Tl2VBr6 in C2/m by r2SCAN+U+rVV10 -> distance to the convex hull 17 meV per atom, density ρ 5.94 g/cm^3, formation energy with SOC -0.866 eV per atom
Fe2Pt in C2/m by r2SCAN + SOC -> magnetocrystalline anisotropy constant 4.97 MJ/m³, MAE 0.62 meV per magnetic atom, anisotropy field Ba 6.7 T, dimensionless magnetic hardness (κ) 1.35, upper bound on (BH)_max 682 kJ/m³, spin magnetization μ₀M 1.85 T
FePSe in P21/c, electrons in the conduction band by HSE06 + SOC -> peak τ-scaled power factor σS²/τ at room temperature 7.2 ×10¹⁰ W/(m K² s), peak τ-scaled power factor σS²/τ at 600 K 23 ×10¹⁰ W/(m K² s), peak τ-scaled power factor σS²/τ at 900 K 38 ×10¹⁰ W/(m K² s)
α-bismuth sesquioxide, (21-3)-oriented surface by DFT-r2SCAN -> surface formation energy 0.4 J m⁻²
c-boron monophosphide, P antisite on the B site, at the chemical potential limit most favorable to the defect by r2SCAN with HSE06 band edges (remark: further charges may be stable) -> ΔHf (EF = E_VBM + Eg/2) 2.44 eV
pyrochlore indium digermanate by r2SCAN+rVV10 -> density ρ 7.05 g/cm^3, signed distance to the hull of all other phases (positive above) -16 meV per atom, E_coh per atom 4.95 eV per atom
amorphous Ge46S49Te5 by r2SCAN+rVV10 (remark: a learned potential made the glass) -> phonon heat capacity Cv(100 K) in the harmonic approximation 0.258 J/g·K, phonon heat capacity Cv(150 K) in the harmonic approximation 0.329 J/g·K, phonon heat capacity Cv(200 K) in the harmonic approximation 0.371 J/g·K, phonon heat capacity Cv(250 K) in the harmonic approximation 0.395 J/g·K, phonon heat capacity Cv(300 K) in the harmonic approximation 0.410 J/g·K, phonon heat capacity Cv(400 K) in the harmonic approximation 0.426 J/g·K
Zr3Ca on HfO2 by r2SCAN with HSE06 band edges (remark: a learned potential made the glass; doubtful) -> Schottky barrier height for holes 4.59 eV
HgAlInS2Te2 in C2 by DFT-PBEsol (remark: without LO-TO splitting) -> highest optical phonon frequency at Γ 434 1/cm
CoPaF6 in R-3 by r2SCAN+U -> computed bandgap 1.2 eV
La8RuAg2C in P-1 by DFT-r2SCAN -> magnetic moment at the Ru site -0.04 μ_B
Zr4CoCu in P4/mcc by DFT-r2SCAN (remark: metallic, and in good metals electrons carry most of the heat) -> K/μ 6.67, compressional wave velocity 4.34 km/s, S-wave velocity VS 1.53 km/s, Debye velocity 1.74 km/s, Debye temperature θD 195 K, minimum lattice thermal conductivity 0.58 W/(m·K)
BaMnAgP in P4/nmm by DFT-r2SCAN -> unscreened plasma frequency 1.38 eV, root-mean-square Fermi velocity 2.48 ×10⁵ m/s, ρ0λ product 76.3 ×10⁻¹⁶ Ω m², lowest Drude plasma frequency 1.09 eV, largest intraband plasma frequency 1.50 eV, electrical resistivity times electron mean free path (ρ·λ) for transport along the best axis 69.4 ×10⁻¹⁶ Ω m²
MnAlBSnO6 in R3, in the unit cell of HgAlBSnO6 by DFT-PBEsol (remark: doubtful: a control may not isolate what it is meant to, or may not be quite as described) -> electron effective mass 0.36 m_e
Zr2Fe3Si in P63/mmc, neutral vacancy on the Fe sublattice, Fe-rich conditions by DFT-r2SCAN -> energy of formation 2.9 eV
Sm3Cu4Ge4 in Immm by DFT-r2SCAN -> density of states at the Fermi energy 0.20 per eV per atom
lithium selenate in R-3 by DFT-r2SCAN -> mean atoms-in-molecules (AIM) charge on Li 0.91 e, mean atoms-in-molecules (AIM) charge on Se 3.02 e, mean atoms-in-molecules (AIM) charge on O -1.21 e
face-centered cubic cobalt metal, substitutional In atom, 1 out of 27 by DFT-HSE06 -> electronic density of states near the Fermi level (within about 0.4 eV) 0.356 states/eV per atom, degree of spin polarisation around EF -53.12 %, total spin magnetic moment of the cell 48.12 μ_B, highest spin moment of any atom 2.001 μ_B
Cu6MgOF11 in P1 by r2SCAN+U -> largest magnetic moment from the spin density integrated over an atomic sphere 0.77 μ_B
CaF2 in Fm-3m, O on F's site next to a vacancy of Ca by PBE0 (remark: O_F–v_Ca(+1) can rearrange into a lower defect; the host may rearrange around O_F–v_Ca(+1); the host may rearrange around O_F–v_Ca(-1); O_F–v_Ca can rearrange into a lower defect) -> (+1/-1) charge transition level above the VBM 2.74 eV
hexagonal trilithium antimonide in P63/mmc by DFT-HSE06 -> ε∞ 7.28, optical refractive index 2.70, n_max − n_min 0.054, below-bandgap Fresnel reflectance 0.211, electronic dipole polarizability 12.8 Å³ per formula unit
GaSi3C3N in Pm by DFT-r2SCAN -> root-mean-square displacement of Ga along one axis at 0 K 0.034 Å, root-mean-square displacement of Si along one axis at 0 K 0.039 Å, root-mean-square displacement of C along one axis at 0 K 0.047 Å, root-mean-square displacement of N along one axis at 0 K 0.047 Å
Pa2Ru6P in Fm-3m by DFT-r2SCAN -> formation energy from the elements -0.6 eV per atom
C15H15Br2NO4 in P-1 by r2SCAN+rVV10 shifted to the HSE06 gap -> index of refraction at 589 nm along a principal axis tilted 18° from a 1.53, RI (λ = 589 nm, close to the ac-plane normal) 1.86, n at 589 nm along the indicatrix axis 22° from the crystallographic c axis 1.95
La2Ag6In in P-3m1 by DFT-r2SCAN -> cell volume per atom 23 A^3/atom
AgNb3VS8 in R3m by r2SCAN+rVV10 (remark: metallic, and in good metals electrons carry most of the heat) -> K/μ 1.69, compressional wave velocity 4.63 km/s, S-wave velocity VS 2.66 km/s, Debye velocity 2.96 km/s, Debye temperature θD 332 K, minimum lattice thermal conductivity 0.79 W/(m·K)
CoAuGe2 in R-3m by DFT-r2SCAN -> resistivity–mean free path product along the worst axis 145 ×10⁻¹⁶ Ω m²
TlV(SeO4)2 in C2/m by DFT-HSE06 -> computed Eg^dir 3.17 eV, computed band gap including spin-orbit coupling 3.14 eV
Sr2CaMoO6 in P21/c, (10-1)-oriented surface, O-terminated, with O and O beneath, from the bulk band edges by DFT-HSE06 -> VBM depth below vacuum 7.1 eV
LaPd2Au2Zn in Cmmm by DFT-r2SCAN -> n(La 5d) per atom summed over filled states 2.1, mean energy of the filled lanthanum 5d states measured from the Fermi level -3.24 eV, n(La 4f) per atom summed over filled states 0.2, mean energy of the filled lanthanum 4f states measured from the Fermi level -2.72 eV, n(Pd 4d) per atom summed over filled states 9.4, mean energy of the filled palladium 4d states measured from the Fermi level -2.89 eV
SiGe, F migration by the interstitial mechanism, ordered zinc-blende, charge +1 by DFT-HSE06 (remark: At the lowest form or the saddle a carrier is only weakly bound, and spreads over much of the supercell; not checked against measurements) -> Em (3D) 1.33 eV
NaTl2CrF6 in Fm-3m by r2SCAN+U -> root-mean-square displacement of Na along one axis at 298 K 0.111 Å, root-mean-square displacement of Tl along one axis at 298 K 0.137 Å, root-mean-square displacement of Cr along one axis at 298 K 0.088 Å, root-mean-square displacement of F along one axis at 298 K 0.135 Å